Within r²SCAN, La3Ga5 (Cmcm) is found to have a formation energy relative to the convex hull of 57 meV per atom, an E_coh per atom of 3.98 eV atom⁻¹, a total DOS at the Fermi energy of 0.53 per eV per atom, a band-structure Sommerfeld coefficient γ_band of 10.00 mJ/(mol K²) and a calculated density of 6.37 g/cm^3.
Y8C3Te2 (P-1) was studied in r²SCAN, where its formation energy relative to the convex hull equals 69 meV per atom, its E_coh per atom equals 5.37 eV atom⁻¹, its total DOS at the Fermi energy equals 0.52 per eV per atom, its band-structure Sommerfeld coefficient γ_band equals 15.9 mJ/(mol K²), its calculated density equals 4.97 g/cm^3 and its formation energy per atom including spin-orbit coupling equals -0.721 eV atom⁻¹.
Y4Ga5Si2 (P2/m) was studied in r²SCAN, where its formation energy relative to the convex hull equals 76 meV per atom, its E_coh per atom equals 4.35 eV atom⁻¹, its total DOS at the Fermi energy equals 0.47 per eV per atom, its band-structure Sommerfeld coefficient γ_band equals 12.2 mJ/(mol K²) and its calculated density equals 5.46 g/cm^3.
Experimentally, Bi (R-3m) has a cohesive energy of 49.7 kcal/mol (heat of atomization) and a Sommerfeld coefficient of 0.008 mJ/(mol K²). Experimentally, Bi (phase not stated) has a density of 9.8 g/cm³ (solid phase). Within r2SCAN+rVV10, Bi (Cmcm) is found to have a formation energy relative to the convex hull of 75 meV per atom, an E_coh per atom of 2.47 eV atom⁻¹, a total DOS at the Fermi energy of 0.37 per eV per atom, a band-structure Sommerfeld coefficient γ_band of 0.86 mJ/(mol K²), a calculated density of 10.31 g/cm^3 and a formation energy per atom including spin-orbit coupling of 0.081 eV atom⁻¹.
Y2Pd2In (Cmmm) was studied in r²SCAN, where its formation energy relative to the convex hull equals 26 meV per atom, its E_coh per atom equals 4.66 eV atom⁻¹, its total DOS at the Fermi energy equals 0.46 per eV per atom, its band-structure Sommerfeld coefficient γ_band equals 5.45 mJ/(mol K²) and its calculated density equals 7.45 g/cm^3.
La3ZnAl (Cmcm) was studied in r²SCAN, where its formation energy relative to the convex hull equals 43 meV per atom, its E_coh per atom equals 3.66 eV atom⁻¹, its total DOS at the Fermi energy equals 0.68 per eV per atom, its band-structure Sommerfeld coefficient γ_band equals 8.00 mJ/(mol K²) and its calculated density equals 5.76 g/cm^3.
Ta3NbS8 (R-3m) was studied in r2SCAN+rVV10, where its formation energy relative to the convex hull equals 31 meV per atom, its E_coh per atom equals 5.88 eV atom⁻¹, its total DOS at the Fermi energy equals 0.50 per eV per atom, its band-structure Sommerfeld coefficient γ_band equals 14.2 mJ/(mol K²), its calculated density equals 6.19 g/cm^3 and its formation energy per atom including spin-orbit coupling equals -1.178 eV atom⁻¹.
Within r²SCAN, ThNpS3 (Pnma) is found to have a formation energy relative to the convex hull of 0.0 meV per atom, an E_coh per atom of 6.06 eV atom⁻¹, a total DOS at the Fermi energy of 0.08 per eV per atom, a band-structure Sommerfeld coefficient γ_band of 0.95 mJ/(mol K²), a calculated density of 8.00 g/cm^3 and a formation energy per atom including spin-orbit coupling of -2.182 eV atom⁻¹.
Pd7CuAs2 (I4/mmm) was studied in r²SCAN, where its formation energy relative to the convex hull equals 42 meV per atom, its E_coh per atom equals 4.11 eV atom⁻¹, its total DOS at the Fermi energy equals 0.39 per eV per atom, its band-structure Sommerfeld coefficient γ_band equals 9.2 mJ/(mol K²) and its calculated density equals 10.14 g/cm^3.
Ir3Sn2Ge2 (C2/m) was studied in r²SCAN, where its formation energy relative to the convex hull equals 110 meV per atom, its E_coh per atom equals 5.31 eV atom⁻¹, its total DOS at the Fermi energy equals 0.50 per eV per atom, its band-structure Sommerfeld coefficient γ_band equals 8.26 mJ/(mol K²), its calculated density equals 12.29 g/cm^3 and its formation energy per atom including spin-orbit coupling equals -0.199 eV atom⁻¹.
Within r²SCAN, V2PtC (R-3m) is found to have a formation energy relative to the convex hull of 32 meV per atom, an E_coh per atom of 6.29 eV atom⁻¹, a total DOS at the Fermi energy of 0.56 per eV per atom, a band-structure Sommerfeld coefficient γ_band of 5.28 mJ/(mol K²), a calculated density of 10.93 g/cm^3 and a formation energy per atom including spin-orbit coupling of -0.625 eV atom⁻¹.
Mo5Mn5Si6 (Amm2) was studied in r²SCAN, where its formation energy relative to the convex hull equals 3 meV per atom, its E_coh per atom equals 4.91 eV atom⁻¹, its total DOS at the Fermi energy equals 0.52 per eV per atom, its band-structure Sommerfeld coefficient γ_band equals 19.7 mJ/(mol K²) and its calculated density equals 7.27 g/cm^3.
SrCu4Al8 (I4/mmm) was studied in r²SCAN, where its formation energy relative to the convex hull equals 31 meV per atom, its E_coh per atom equals 3.81 eV atom⁻¹, its total DOS at the Fermi energy equals 0.21 per eV per atom, its band-structure Sommerfeld coefficient γ_band equals 6.4 mJ/(mol K²) and its calculated density equals 4.59 g/cm^3.
Within r²SCAN, YMg9Ag3 (C2/m) is found to have a formation energy relative to the convex hull of 11 meV per atom, an E_coh per atom of 2.30 eV atom⁻¹, a total DOS at the Fermi energy of 0.52 per eV per atom, a band-structure Sommerfeld coefficient γ_band of 16.1 mJ/(mol K²) and a calculated density of 3.80 g/cm^3.
Within r²SCAN, SrIrPdIn2 (P4/nmm) is found to have a formation energy relative to the convex hull of 39 meV per atom, an E_coh per atom of 4.09 eV atom⁻¹, a total DOS at the Fermi energy of 0.49 per eV per atom, a band-structure Sommerfeld coefficient γ_band of 5.80 mJ/(mol K²), a calculated density of 8.92 g/cm^3 and a formation energy per atom including spin-orbit coupling of -0.519 eV atom⁻¹.
Mg8Ni2Pt (C2/m) was studied in r²SCAN, where its formation energy relative to the convex hull equals 71 meV per atom, its E_coh per atom equals 2.83 eV atom⁻¹, its total DOS at the Fermi energy equals 0.38 per eV per atom, its band-structure Sommerfeld coefficient γ_band equals 10.0 mJ/(mol K²), its calculated density equals 4.32 g/cm^3 and its formation energy per atom including spin-orbit coupling equals -0.214 eV atom⁻¹.